DFT results

According to r2SCAN, Cu15Mn2Y2 (space group R-3m) has a Drude plasma frequency of 3.61 eV, a Fermi velocity v_F (rms) of 3.83 ×10⁵ m/s, a figure of merit ρ_0λ of 15.6 ×10⁻¹⁶ Ω m², a minimum plasma frequency of 3.25 eV, a maximum plasma energy ħω_p of 3.77 eV and a ρ × λ (best axis) of 14.1 ×10⁻¹⁶ Ω m². According to r2SCAN+rVV10, Bi3TiBa3 (space group Cmce) has a formation enthalpy of -0.94 eV per atom. According to r2SCAN, Cu6Sr2As5 (space group I4/mmm) has a magnetic moment of 0.00 Bohr magnetons per atom. At the r2SCAN+rVV10 level, ordered AlSb0.5As0.5 (space group I-42d) (temperature: 600 K) shows a phononic part of the thermal conductivity for heat flow along the crystallographic a axis of 18 W/m-K, a phonon thermal conductivity along b of 18 W/m-K and a κ_L along c of 17 W/m-K. At the MS-B86bl level, CrGeAl2 (space group I4/mmm) (sheared by +3.6% between the [100] and [001] axes) shows a N(E) within ~0.4 eV of E_F of 0.450 states/eV per atom and a largest atomic spin magnetic moment of 2.518 μB. According to r2SCAN, Mn3TiSc2Si3 (space group Amm2) has a density of 4.54 g/cc, a formation energy with respect to competing phases of 31 meV/atom, a cohesive energy (E_coh) of 4.69 eV per atom and a density of states at the Fermi level of 0.56 per eV per atom. At the PBEsol level, BaCaPBr (space group R-3m) shows a formation enthalpy of -1.58 eV per atom. At the r2SCAN+rVV10 level, GaSb (100) (F-43m) on a P (010) (Cmce) substrate shows a separation work of 0.390 J/m2, a minimum atom–atom distance between film and substrate of 2.74 angstrom and an interfacial dipole shift of 0.0385 eV.